r2SCAN meta-GGA run on Nb2O2F3 in C2/c, #15 finished: elastic stiffness C46 = -38.5 GPa
r2SCAN+rVV10 run on PtTeS in P3m1, #156 finished: mean Bader effective charge QB of Pt = -0.06 e, mean Bader effective charge QB of Te = 0.53 e, mean Bader effective charge QB of S = -0.47 e
HSE06 hybrid DFT run on SrIn2O4 in Pnma, Sr on In's site, site 4c at 0.07 0.25 0.39 finished: (-/0) CTL above the VBM = 0.76 eV, (-/0) CTL below the CBM = 2.72 eV
G0W0@r2SCAN (with r2SCAN's spin-orbit coupling added) run on monoclinic arsenic telluride finished: computed minimum direct band gap (G0W0+SOC) = 0.69 eV, computed Eg,dir − Eg (G0W0+SOC) = 0.08 eV
r2SCAN+rVV10 run on Pd3Hg5Te in Pnma, #62 finished: volumetric mass density = 12.47 g/cc, cohesive energy of the solid = 2.37 eV/atom, total DOS at the Fermi energy = 0.31 per eV per atom
r2SCAN meta-GGA run on zinc tin nitride in P-4m2, #115 finished: E_form = -0.07 eV/atom
r2SCAN+rVV10 run on La3Sb3N in C2/m finished: magnetic moment = 0.00 μB/atom
HSE06+SOC run on junction between Hg0.25Cd0.6875Mg0.0625Te and Al0.25In0.75Sb, coherently strained to (110)-oriented InSb (remark: this method failed a lab check: barrier for electrons) finished: conduction-band offset (second layer minus the first layer) = -0.0585 eV
r2SCAN meta-GGA run on YMg4Zn in Pmma, #51 finished: shear modulus G = 23.9 GPa, E = 61.3 GPa, Poisson ratio = 0.28, volumetric mass density = 3.06 g/cc, bulk modulus = 46.7 GPa, universal elastic anisotropy index = 4.8
revPBE+D3 run on post-perovskite CaPtO3 finished: isotropic modulus of rigidity = 75.0 GPa, tensile modulus (isotropic) = 194 GPa, polycrystalline Poisson's ratio ν = 0.294, elastic modulus C11 = 343 GPa, elastic modulus C12 = 93.4 GPa, elastic modulus C13 = 63.4 GPa
r2SCAN+rVV10 with HSE06 band edges run on h-BN in P63/mmc, Fe on B's site, in the growth that favours it most finished: defect formation energy at the valence band maximum (q = +2) = 3.07 eV, defect formation energy at the valence band maximum (q = +1) = 2.98 eV, defect formation energy at the valence band maximum (q = 0) = 4.22 eV, defect formation energy at the valence band maximum (q = -1) = 7.95 eV, defect formation energy at the valence band maximum (q = -2) = 12.88 eV
SevenNet-0 (machine-learned potential) run on AlHfNbO6 in P-31c finished: elastic modulus C44 = 83.72 GPa, Voigt-Reuss-Hill Poisson ratio ν_VRH = 0.303, polycrystalline longitudinal elastic wave velocity vl = 6.672 km s⁻¹, speed of sound (shear waves, polycrystal) = 3.546 km s⁻¹, θD from elastic constants = 529.1 K
r2SCAN+rVV10 run on Ni11Ge2Te4 in P4mm, #99 finished: total spin magnetic moment with spin-orbit coupling = 0.22 μB per formula unit
r2SCAN+rVV10 run on Ca4AsTe2Br in P2/m, #10 finished: dNN(Ca–As) = 2.91 Å, dNN(Ca–Te) = 3.06 Å, dNN(Ca–Br) = 3.09 Å
r2SCAN meta-GGA run on TlCuPO4 in C2/c, #15, calculated at 300 K finished: median vg of heat-carrying phonons along the κ_max direction = 1.3 km s⁻¹, median phonon lifetime (heat-carrying modes, κ_max direction) = 1.1 ps
r2SCAN+rVV10 run on Ba3La2Ge2Se4 in R3m, #160 finished: lowest optical phonon frequency ω_opt(Γ) = 41 cm-1, ω_max(Γ) without LO-TO splitting = 175 cm-1
HSE06 hybrid DFT run on RaB2PbO6 in R-3, #148, neutral hydrogen interstitial, 40-atom simulation cell finished: largest displacement of a host atom = 0.132 Å
r2SCAN meta-GGA run on Cu3Al in P63/mmc, #194, ε_biax = -2.25% in the (10-10) plane, all other strains zero finished: mean NN distance = 2.513 Å, shortest Cu nearest-neighbour distance = 2.507 Å, largest Cu–ligand distance in the first coordination shell = 2.583 Å
r2SCAN meta-GGA run on Ca2NiP in Amm2, #38 finished: principal EFG component Vzz at the Ni site = -4.61 ×10²¹ V/m², asymmetry parameter of the electric field gradient at Ni = 0.18, Ni quadrupolar coupling magnitude = 18.0 MHz, highest-frequency Ni NQR line = 9.07 MHz, principal EFG component Vzz at the P site = 2.47 ×10²¹ V/m², asymmetry parameter of the electric field gradient at P = 0.04
r2SCAN+rVV10 run on AgGaI2Br2 in P1, #1 finished: VBM-referenced center of mass of the occupied I 5p partial DOS = -1.61 eV, 4p orbital population per Br atom (occupied states) = 5.3, VBM-referenced center of mass of the occupied Br 4p partial DOS = -2.27 eV
r2SCAN+U run on Ba2MnZrO6 in Fm-3m, #225, calculated at 300 K finished: median mean free path (MFP) of heat-conducting phonons = 78 nm, median phonon group velocity (heat-carrying modes) = 3.4 km s⁻¹, τ_median of heat-conducting phonons = 19 ps
r2SCAN shifted to the HSE06 gap run on MgHgP2O7 in P-1, #2 finished: absorption threshold for vertical transitions at α = 1 μm⁻¹ = 4.63 eV, computed absorption threshold measured from the band-gap energy = 0.72 eV, absorption threshold for vertical transitions at α = 10 μm⁻¹ = 5.50 eV, absorption coefficient at 589 nm from direct transitions = 0.00 per μm, theoretical maximum power conversion efficiency of a 0.5 μm thick solar cell from direct absorption = 0.0 %
r2SCAN+U run on sanguite (potassium copper trichloride) in P21/c, #14 finished: energy above hull (E_hull) = 0.0 meV per atom, volumetric mass density = 2.87 g/cc [experiment: density = 2.86 g/cm³ (monoclinic)]
r2SCAN meta-GGA run on Rh5CuAl4 in P4/mmm, #123 finished: interband imaginary permittivity ε″ at 0.5 eV = 34, interband imaginary permittivity ε″ at 0.75 eV = 29, interband imaginary permittivity ε″ at 1 eV = 27, interband imaginary permittivity ε″ at 1.25 eV = 31, interband imaginary permittivity ε″ at 1.5 eV = 25, interband imaginary permittivity ε″ at 2 eV = 17